DFT results

Q: What does r2SCAN, against HSE06's band edges give for Al_Si in c-silicon?
A: The defect's deepest level, from the nearer band edge is 0.14 eV and the dopant acceptor level above the valence-band top is 0.14 eV.